Simulation summary

According to r2SCAN, Ag2ZnGeS4 (space group No. 31) has a cell volume V of 343.7 Å³ and a number of atoms in the cell of 16. According to r2SCAN, AlN (space group No. 156) has a cell volume V of 38.88 Å³, a number of formula units Z of 2 and a volume per atom of 9.720 Å³. At the r2SCAN level, PtF3 (space group No. 148) shows a volume of the unit cell (hexagonal axes) of 320.9 Å³, a number of atoms in the cell of 24 and a volume per atom of 13.37 Å³. At the r2SCAN level, Ir5InGa4 (space group No. 123) shows a unit cell volume (10 atoms) of 144.5 Å³.